DFT results

* trigonal NbScYN3 [P3m1, no. 156]: DFT (r2SCAN) volume 12.0 Å³ per atom
* orthorhombic germanium diselenide (GeSe2) [Fdd2, no. 43]: DFT (r2SCAN) volume 28.2 Å³ per atom
* LaAsS [Pnma]: DFT (r2SCAN) volume 24.3 Å³ per atom
* cubic InMo3 [Pm-3n, no. 223]: r2SCAN+SOC volume 16.5 Å³ per atom
* monoclinic Ni2Ca2Si [C2/c, no. 15]: DFT (r2SCAN) volume 18.6 Å³ per atom
* tetragonal TlAlP2 [I-42d, no. 122]: DFT (r2SCAN) volume 23.6 Å³ per atom
* monoclinic Re4AgO8F13 [C2, no. 5]: r2SCAN+rVV10 volume 13.1 Å³ per atom
* TlMnCl3 [Pnma]: DFT (r2SCAN) volume 24.9 Å³ per atom
* triclinic Mo6V3Nb [P-1, no. 2]: DFT (r2SCAN) volume 15.1 Å³ per atom
* monoclinic Al2GaP3 [Cc, no. 9]: DFT (r2SCAN) volume 20.5 Å³ per atom
* NTe2O [P-1]: rVV10 volume 20.8 Å³ per atom
* CoAu2In2 [P3m1]: PET-OMat-S (machine-learned potential) volume 19.6 Å³ per atom
* rhombohedral Ga2NAs [R3m, no. 160]: DFT (r2SCAN) volume 16.8 Å³ per atom
* rhombohedral IrBaGe2 [R-3m, no. 166]: HSE12s volume 22.9 Å³ per atom
* triclinic C19H14Cl2O2 [P-1, no. 2]: r2SCAN+rVV10 volume 10.3 Å³ per atom
* ScZn3AlO6 [R3m], -2.25% biaxial strain in the (11-20) plane: DFT (r2SCAN) volume 11.0 Å³ per atom